rubidium nickel uranium selenide (Rb2Ni2USe4) (No. 2) by r2SCAN+rVV10 → degree of spin polarisation at the Fermi energy -100 %